Calculated properties

r2SCAN run on LaScAgIn (F-43m, No. 216) finished: real part of the relative permittivity at 633 nm = 0.73, imaginary permittivity ε″ at 633 nm = 11
r2SCAN run on TiCuGeSi (P4/nmm, No. 129) finished: real part of the relative permittivity at 633 nm = 1.8, imaginary permittivity ε″ at 633 nm = 23